Simulation summary

formula  symmetry  case  expt.  method  remark  result
SrMgSi  Pnma  -  -  HSE06  -  computed band gap 0.37 eV
TiTa2Nb  P4/mmm, #123  -  -  r²SCAN  -  width of hyperbolic range 0.00 eV; mean interband ε2 from 800 to 2500 nm 44
BaUO2(PO4)F  P21/c, #14  -  -  r²SCAN  -  rms displacement at 298 K (F, a) 0.112 Å; rms displacement at 298 K (F, b) 0.094 Å; rms displacement at 298 K (F, c) 0.132 Å
Zr6GaBi  Pm-3, #200  -  -  r²SCAN  -  formation energy -0.28 eV/atom
LaTaRu  P4/nmm  -  -  r²SCAN  -  formation energy -0.22 eV/atom
Ti2Co3Ir  R-3m  -  -  MS-B86bl  -  computed band gap 0.00 eV
NbVAu2  P4/mmm, #123  -  -  HSE06  -  volume 16.3 Å³/atom
Ti12NiGa3  Pmmm, #47  -  -  r²SCAN  -  states at the Fermi level per eV per atom of its element (Ti 3d) 0.81; states at the Fermi level per eV per atom of its element (Ni 3d) 0.26; states at the Fermi level per eV per atom of its element (Ga 4s) 0.018; states at the Fermi level per eV per atom of its element (Ga 4p) 0.15
CaMgAg2Au3  C2, #5  -  -  r²SCAN  -  shear modulus (Hill average) 25.24 GPa; Young's modulus (Hill average) 69.16 GPa; Poisson's ratio (Hill average) 0.370; longitudinal speed of sound in a polycrystal 3.400 km/s; transverse speed of sound in a polycrystal 1.544 km/s; elastic Debye temperature 192.5 K
TiAg3Te4  P-43m, #215  -  -  LDA  doubtful: it includes the strain energy of another functional's geometry  formation energy -0.18 eV/atom
Mg6Pt2Ga  Immm  -  -  r²SCAN  -  absorption of a small sphere in water (400 to 700 nm) 18 μm²/μm³; absorption of a small sphere in water (700 to 1350 nm) 2.9 μm²/μm³
InVO4-V  -  -  InVO4 (phase not stated): density 4.61 g/cm³ (crystalline phase)  r²SCAN  -  density 5.79 g/cm³; energy above competing phases 57 meV/atom; cohesive energy 5.30 eV/atom
C10H13BrN2O4  P21, #4  -  -  r²SCAN+rVV10  -  field gradient Vzz (Br) -4.14 ×10²¹ V/m²; field gradient's asymmetry (Br) 0.58; quadrupole coupling size (Br) 30.9 MHz; highest NQR line (Br) 16.3 MHz
Au2AgCoIn2  C2  -  -  GGA-PBEsol  not the ground state  formation energy 0.08 eV/atom
Cu3PSe2S2  Pmn21, #31  -  -  r²SCAN  -  electronic permittivity 10.15; lowest optical vibration at Γ 51 cm⁻¹; highest vibration at Γ, with the longitudinal shift 436 cm⁻¹; mean frequency of the polar vibrations 163 cm⁻¹
ZnNbF6  P312, #149  -  -  r²SCAN  -  volume 12.8 Å³/atom
NiMnTi2O6  R3, #146  -  -  r²SCAN+U  without LO-TO splitting  highest zone-center phonon frequency 695 cm-1
Rb2Li2PtO4  C2/m, #12  in the K2Li2PtO4 lattice  -  r²SCAN  -  static dielectric constant 8.4
CsBiZnTe3  Cmcm  at 300 K  -  r²SCAN+rVV10  -  frequency below which heat is carried (50%) 28 cm-1; frequency below which heat is carried (90%) 86 cm-1
MgRh2Se4  Fd-3m  -  -  HSE06  -  computed band gap 1.58 eV
UBi  Fm-3m, #225  -  -  r²SCAN  doubtful  shear modulus (Hill average) 27.92 GPa; Young's modulus (Hill average) 71.01 GPa; elastic constant C11 140.9 GPa; elastic constant C12 7.23 GPa; elastic constant C44 14.12 GPa; Poisson's ratio (Hill average) 0.272
Ti2RhAu  I4/mmm, #139  -  -  r²SCAN  -  sizes of spin moments (with spin-orbit coupling, Ti) 0.60 μB
ZnPtO2  P42/m, #84  -  -  r²SCAN  -  formation energy -0.95 eV/atom
TlCuPu2Se4  Cmcm, #63  -  -  r²SCAN+rVV10 shifted to the HSE06 gap  -  computed onset above band gap 0.02 eV; onset of direct absorption at 10 per μm 1.63 eV; direct absorption at 589 nm 16 per μm; efficiency of an ideal solar cell 0.5 μm thick by direct absorption 32.5 %